According to r2SCAN+U, CrCaF₅ (space group P2₁/c, #14) has a hole effective mass at 4° from the normal to the bc plane of 15 mₑ and a b-axis hole mass m_h,b of 21 mₑ. At the r2SCAN+rVV10 level, GdRbP₂S₆ (space group P-1, #2) shows a computed band-gap energy of 2.46 eV. According to r2SCAN+U+rVV10, Co₂AgK₃Cl₈ (space group P-3m1, #164) has a chlorine 3p occupation number per atom of 5.7 and a mean energy of the filled chlorine 3p states measured from the valence band edge of -2.36 eV. At the HSE06 level, BeZn3Se2Te2 (space group Pmm2) (at 4.5 GPa) shows a computed band-gap energy of 2.56 eV. At the r2SCAN+rVV10 with HSE06 band edges level, a Cu vacancy in chalcopyrite GaCuTe₂ (in the growth regime where the defect forms most readily) shows a formation energy with the Fermi level at midgap of -0.38 eV. According to r2SCAN, Al migration by the interstitial mechanism in SrTiO3 (space group I4/mcm) (tetragonal, charge +3) has a 3D migration barrier of 0.42 eV. At the r2SCAN+rVV10 level, the (010) surface of C₁₄H₁₆CdN₂O₆S (space group C2/c, #15) (terminated by 2 H (out of H₂S), with 2 C (out of C₆H₄O₄), 2 H, a half-occupied layer of C, 2 H, C₄H₄O₄ (out of C₆H₄O₄), S (out of H₂S) and C₂N₂ beneath, from the bulk band edges) shows an E_vac − E_VBM of 5.05 eV. According to SevenNet-0 (machine-learned potential), V₂CAl (space group R-3m, #166) (remark: without LO-TO splitting) has a highest phonon wavenumber at q = 0 (without LO–TO splitting) of 507 cm^-1. At the PBEsol level, Al₂Cu₂S₃O (space group Pm, #6) shows an effective mass of electrons of 0.29 mₑ. According to r2SCAN, V₂Ta₂NiCo₆ (space group P3m1, #156) (-4.5% (0001) biaxial strain) has a volume of 11.6 Å³/atom. According to r2SCAN, Co₃YGe₂ (space group P6/mmm, #191) has an EFG tensor eigenvalue V_zz for Y of 2.62 ×10²¹ V/m², an asymmetry parameter η of the Y EFG tensor of 0.00, an EFG tensor eigenvalue V_zz for Co of -2.81 ×10²¹ V/m², an asymmetry parameter η of the Co EFG tensor of 0.26, a magnitude of the Co quadrupole coupling constant of 28.5 MHz and a highest-frequency Co NQR line of 6.08 MHz. At the PBEsol level, Ta₂YLaO₈ (space group I-4, #82) (remark: doubtful) shows a hole conductivity effective mass (directional harmonic mean) of 1.895 mₑ.